C12H10BrCuN6 [No. 2] | r2SCAN+SOC | r2SCAN band gap with spin-orbit coupling: 1.30 eV